Simulation summary

[DFT (LDA)] Ta₂S (space group Pbcm), interstitial N: interstitial nitrogen binding energy = 1.89 eV, volume occupied by a single inserted N atom = 4.9 Å^3, net cell magnetic moment change ΔM for one added N atom = 0.00 Bohr magnetons
[DFT-PBEsol] Ni₈Pd₃As₄ (space group Fm3̄m), interstitial N: interstitial nitrogen binding energy = -2.57 eV, volume occupied by a single inserted N atom = 11.5 Å^3, net cell magnetic moment change ΔM for one added N atom = 0.00 Bohr magnetons
[DFT-r2SCAN] Y₃InN (space group Pm3̄m), N interstitial: interstitial nitrogen binding energy = 1.45 eV, volume occupied by a single inserted N atom = 5.7 Å^3, net cell magnetic moment change ΔM for one added N atom = 0.00 Bohr magnetons